Simulation summary

[r²SCAN+rVV10] SrIn(BF₄)F₂ in #1: shortest B–F distance = 1.38 Å, shortest In–F distance = 2.14 Å, shortest Sr–F distance = 2.33 Å
[r²SCAN] Na₄Y₃US₈ in #166: energy above hull (E_hull) = 7 meV per atom, cohesive energy Ec = 4.90 eV per atom, density = 3.84 g/cm³, ΔEf with SOC = -2.035 eV per atom
[HSE06] SrNiRuO₆ (021) surface in #5, terminated by O over O and Ni, from the bulk band edges: surface EA = 5.70 eV
[r²SCAN+rVV10] zinc-blende GaBi: compression modulus = 45 GPa
[r²SCAN] BaSrNi₄ in #71: minimum optical phonon frequency ω_min at the Γ point (imaginary modes negative) = 75.42 1/cm
[PET-MAD-S 1.6 (machine-learned potential)] Hg₄STe₃ in #25: isotropic shear modulus μ (Hill approximation) = 11.87 GPa, isotropic Young's modulus in the Voigt–Reuss–Hill (VRH) scheme = 32.49 GPa, ν_VRH = 0.368, isotropic aggregate VP = 2.726 km/s, polycrystalline transverse sound velocity = 1.245 km/s, Debye temperature derived from elastic moduli = 130.2 K
[r²SCAN+rVV10] KCdZnBr₅ in #15: calculated bandgap energy = 3.22 eV
[r²SCAN+U shifted to the HSE06 gap] MgFeF₄ in #15: direct absorption edge (α = 1 μm⁻¹) = 6.26 eV, calculated E_onset − Eg = 2.25 eV, direct absorption edge (α = 10 μm⁻¹) = 7.97 eV, coefficient of direct absorption for 589 nm light = 0.00 per μm, maximum theoretical PV efficiency for a 0.5-micrometer-thick absorber (direct absorption only) = 0.0 %